First-principles data

We ran hybrid DFT (HSE06) on β-Ga₂Se₃ [Cc, monoclinic] and found that its calculated lowest direct bandgap is 2.13 eV and its calculated band gap with SOC is 2.07 eV. In experiments on it, the band gap is 1.98 eV (β, 300 K, electrical). We ran DFT-PBEsol on RhV₇ [I4/mmm, tetragonal] and found that its calculated electronic band gap is 0.0 eV.